Simulation summary

| formula | symmetry | functional | remark | result |
|---|---|---|---|---|
| Ba2LaGeS5 | No. 36 | r2SCAN+rVV10 | - | bulk modulus B_0 43 GPa |
| Ba2Pb4TiO8 | No. 139 | MACE-MPA-0 (machine-learned potential) | without LO-TO splitting | highest-frequency Γ mode without LO–TO splitting 510 cm^-1 |